Calculated properties

crystal & space group & functional & result \\
\hline
thulium copper silicide (TmCuSi) & P6$_{3}$/mmc, no. 194 & r2SCAN & nearest neighbours (Cu–Si) 2.35 Å; nearest neighbours (Tm–Cu) 2.99 Å \\
intermetallic YMnIr & Imma, no. 74 & r2SCAN & nearest neighbours (Mn–Mn) 2.57 Å; nearest neighbours (Mn–Ir) 2.67 Å; nearest neighbours (Y–Ir) 3.08 Å \\
Sr4Se3S & P4/mmm & r2SCAN+rVV10 & nearest neighbours (Sr–S) 3.03 Å; nearest neighbours (Sr–Se) 3.07 Å \\
strontium silver titanium fluoride (SrAg$_{2}$TiF$_{8}$) & P2/m, no. 10 & r2SCAN & nearest neighbours (Ti–F) 1.86 Å; nearest neighbours (Ag–F) 2.36 Å; nearest neighbours (Sr–F) 2.43 Å \\
Pd6In3Ga & P21/m & r2SCAN & nearest neighbours (Pd–Ga) 2.51 Å; nearest neighbours (Pd–In) 2.66 Å; nearest neighbours (Pd–Pd) 2.79 Å \\
sodium cobalt zinc hydride (NaCoZnH$_{6}$) & P312, no. 149 & r2SCAN & nearest neighbours (Co–H) 1.53 Å; nearest neighbours (Zn–H) 1.83 Å; nearest neighbours (Na–H) 2.23 Å \\
intermetallic HfAg$_{4}$Zn$_{5}$ & P4/mmm, no. 123 & r2SCAN & nearest neighbours (Ag–Zn) 2.72 Å; nearest neighbours (Hf–Zn) 2.88 Å \\
copper fluoride (Cu$_{2}$F$_{3}$) & P$\bar{1}$, no. 2 & r2SCAN+U & nearest neighbours (Cu–F) 1.89 Å \\
KAuH3 & I4/mmm & r2SCAN & nearest neighbours (Au–H) 1.65 Å; nearest neighbours (K–H) 2.96 Å \\
promethium manganese oxide (PmMnO$_{3}$) & Pnma, no. 62 & r2SCAN+U & nearest neighbours (Mn–O) 1.92 Å; nearest neighbours (Pm–O) 2.34 Å \\
Co2NiSi2 & P4/mbm & r2SCAN & nearest neighbours (Co–Si) 2.26 Å; nearest neighbours (Ni–Si) 2.45 Å \\
NbP2NCl12 & C2/c & r2SCAN+rVV10 & nearest neighbours (P–N) 1.55 Å; nearest neighbours (P–Cl) 1.96 Å; nearest neighbours (Nb–Cl) 2.36 Å \\
CsSnBrF$_{2}$ & Cm, no. 8 & r2SCAN+rVV10 & nearest neighbours (Sn–F) 2.06 Å; nearest neighbours (Sn–Br) 2.86 Å; nearest neighbours (Cs–F) 2.90 Å \\
Ti6AlP2 & P-62m & r2SCAN & nearest neighbours (Ti–Al) 2.51 Å; nearest neighbours (Ti–P) 2.51 Å \\
intermetallic Mn$_{2}$Pd$_{3}$Au$_{2}$ & C2/m, no. 12 & r2SCAN & nearest neighbours (Mn–Pd) 2.72 Å; nearest neighbours (Au–Au) 2.77 Å \\
K$_{3}$Li$_{2}$Ba$_{3}$Al$_{4}$O$_{2}$(BO$_{3}$)$_{6}$F & P$\bar{6}$2c, no. 190 & r2SCAN & nearest neighbours (B–O) 1.34 Å; nearest neighbours (Al–O) 1.71 Å; nearest neighbours (Li–F) 1.83 Å; nearest neighbours (K–F) 2.58 Å; nearest neighbours (Ba–O) 2.63 Å \\
Tb(OH)$_{2}$Cl & P2$_{1}$/m, no. 11 & r2SCAN & nearest neighbours (O–H) 0.97 Å; nearest neighbours (Tb–O) 2.34 Å; nearest neighbours (H–Cl) 2.48 Å \\
orthorhombic Na2LiGaP2 & No. 64 & r2SCAN & nearest neighbours (Ga–P) 2.42 Å; nearest neighbours (Li–P) 2.52 Å; nearest neighbours (Na–P) 2.94 Å \\
SrMg2Au3 & Cmcm & r2SCAN & nearest neighbours (Mg–Au) 2.65 Å; nearest neighbours (Au–Au) 2.74 Å; nearest neighbours (Sr–Au) 3.18 Å \\
Mo$_{4}$MnSiB$_{2}$ & I4/mcm, no. 140 & r2SCAN & nearest neighbours (B–B) 2.00 Å; nearest neighbours (Mo–B) 2.30 Å; nearest neighbours (Mn–B) 2.36 Å; nearest neighbours (Mo–Si) 2.53 Å \\
Sc$_{4}$Bi$_{2}$AsP & P2/m, no. 10 & r2SCAN & nearest neighbours (Sc–P) 2.70 Å; nearest neighbours (Sc–As) 2.74 Å; nearest neighbours (Sc–Bi) 2.97 Å \\
intermetallic Ti$_{4}$CoZn & P4/mmm, no. 123 & r2SCAN & nearest neighbours (Ti–Co) 2.59 Å; nearest neighbours (Ti–Zn) 2.76 Å \\
intermetallic Ca$_{2}$Pd$_{3}$AuGa$_{4}$ & P$\bar{4}$m2, no. 115 & r2SCAN & nearest neighbours (Pd–Ga) 2.46 Å; nearest neighbours (Au–Ga) 2.55 Å; nearest neighbours (Ca–Ga) 3.29 Å \\
Sr$_{2}$Au$_{4}$Ge$_{3}$Si & P$\bar{4}$m2, no. 115 & r2SCAN & nearest neighbours (Au–Ge) 2.57 Å; nearest neighbours (Au–Si) 2.59 Å; nearest neighbours (Sr–Ge) 3.39 Å \\
intermetallic La$_{8}$IrCu$_{2}$ & C2/m, no. 12 & r2SCAN & nearest neighbours (La–Cu) 2.84 Å; nearest neighbours (La–Ir) 3.04 Å \\
Co2Zn2Ge & P-3m1 & r2SCAN & nearest neighbours (Co–Ge) 2.36 Å; nearest neighbours (Co–Zn) 2.49 Å \\
nickel rhodium germanide (Ni$_{2}$RhGe) & P2$_{1}$, no. 4 & r2SCAN & nearest neighbours (Ni–Ge) 2.37 Å; nearest neighbours (Rh–Ge) 2.48 Å \\
tetragonal YbCa2SrSb2O & #107 & r2SCAN+rVV10 & nearest neighbours (Ca–O) 2.36 Å; nearest neighbours (Yb–O) 2.40 Å; nearest neighbours (Sr–O) 3.09 Å; nearest neighbours (Sr–Sb) 3.20 Å; nearest neighbours (Ca–Sb) 3.23 Å \\
lead cobalt vanadium oxide (PbCo$_{2}$V$_{2}$O$_{8}$) & I4$_{1}$cd, no. 110 & r2SCAN+U & nearest neighbours (V–O) 1.70 Å; nearest neighbours (Co–O) 2.05 Å; nearest neighbours (Pb–O) 2.43 Å \\
potassium zinc selenide (K$_{2}$ZnSe$_{2}$) & Ibam, no. 72 & r2SCAN+rVV10 & nearest neighbours (Zn–Se) 2.49 Å; nearest neighbours (K–Se) 3.29 Å \\
intermetallic Fe$_{2}$Co$_{5}$ & R$\bar{3}$m, no. 166 & r2SCAN & nearest neighbours (Co–Co) 2.42 Å; nearest neighbours (Fe–Co) 2.43 Å \\
intermetallic Ca$_{3}$Ni$_{6}$Pd$_{2}$Pt & R$\bar{3}$m, no. 166 & r2SCAN & nearest neighbours (Ni–Ni) 2.50 Å; nearest neighbours (Ni–Pd) 2.54 Å; nearest neighbours (Ni–Pt) 2.59 Å; nearest neighbours (Ca–Ni) 2.90 Å; nearest neighbours (Ca–Pd) 2.90 Å \\